{"formula": "LiCuZn₂", "sg": "P4/mmm", "xc": "r²SCAN", "net moment per formula unit [μB]": 0.00}